According to r²SCAN, Li2MgO2 in P2_1/c has a density of 2.50 g/cm³, an energy above competing phases of 125 meV/atom and a cohesive energy of 4.36 eV/atom.